r2SCAN predicts that Y₄Ni₂InSi₄ in C2/m, No. 12 has a 5p-projected electron count per In site in the occupied bands of 2.1, a barycentre of the filled part of the In 5p band referenced to the Fermi energy of -2.79 eV, a 3p-projected electron count per Si site in the occupied bands of 3.0 and a barycentre of the filled part of the Si 3p band referenced to the Fermi energy of -2.94 eV.

HSE06 + spin-orbit coupling gives p-type conduction in AgScS₂ in P3̄m1, No. 164 a thermopower at 600 K for a doping level of 1e+18 cm⁻³ of 660 μV/K, a thermopower at 600 K for a doping level of 1e+19 cm⁻³ of 465 μV/K, a thermopower at 600 K for a doping level of 1e+20 cm⁻³ of 288 μV/K and a thermopower at 600 K for a doping level of 1e+21 cm⁻³ of 142 μV/K.

r2SCAN predicts that Rb₂PbBe₂F₈ in R3̄m, No. 166 has an average Bader volume of Rb of 22.3 Å^3, an average Bader volume of Pb of 21.1 Å^3, an average Bader volume of Be of 1.3 Å^3 and an average Bader volume of F of 14.8 Å^3.

r2SCAN predicts that Nb2WMo in F-43m has an average Nb Bader charge of 0.48 e, an average W Bader charge of -0.65 e and an average Mo Bader charge of -0.31 e.